Calculated properties

amorphous boron-carbon-nitrogen (60 at.% B, 10 at.% C and 30 at.% N, mass density 2.279 g cm⁻³) | r2SCAN+rVV10 (remark: a learned potential made the glass) | modulus of elasticity in tension 235.043 GPa | mean coordination 3.553 | average bond length d_avg 1.569 angstrom | energy of formation ΔE_f -0.415 eV/atom | p -1.616 GPa
amorphous silicon-carbon (18 at.% Si and 82 at.% C, mass density 2.931 g cm⁻³) | r2SCAN+rVV10 (remark: a learned potential made the glass) | modulus of elasticity in tension 387.691 GPa | mean coordination 3.660 | average bond length d_avg 1.667 angstrom | energy of formation ΔE_f 0.564 eV/atom | p 5.254 GPa
amorphous Si60C40 at 2.417 g/cm³ | r2SCAN+rVV10 (remark: a learned potential made the glass) | modulus of elasticity in tension 171.392 GPa | average bond length d_avg 2.016 angstrom | energy of formation ΔE_f 0.293 eV/atom | p -7.686 GPa